DFT results

1. LaPtGe in I41md: r²SCAN (remark: metallic, and in good metals electrons carry most of the heat) electronic thermal conductivity κ$_{e}$ at 300 K estimated using the Wiedemann-Franz law 6.1 W/(m·K), Pugh's ratio B/G 3.29, longitudinal sound velocity 3.95 km s⁻¹, sound velocity v$_{T}$ (shear mode) 1.84 km s⁻¹, Debye velocity 2.07 km s⁻¹, Debye temperature (Θ$_{D}$) 216 K, minimal lattice thermal conductivity (k$_{min}$) 0.52 W/(m·K)